Calculated properties

Q: What does DFT-HSE06 give for Ag2ZnSnSe3Te (space group Cm)?
A: The unit cell volume is 446.9 Å³, the number of atoms in the cell is 16 and the volume per atom is 27.93 Å³.

Q: What does PET-OMat-S (machine-learned potential) give for CrRu6Sn (space group P4/mmm)?
A: The unit cell volume is 115.2 Å³ and the number of formula units Z is 1.

Task: estimate the MACE-MPA-0 (machine-learned potential) result for NiCuAl4 (space group #12).
Answer: unit cell volume (Z = 2) 166.9 Å³

Q: What does r2SCAN+rVV10 give for Ba4AuTe3 (space group Pmmm)?
A: The unit cell volume is 334.2 Å³ and the number of atoms in the cell is 8.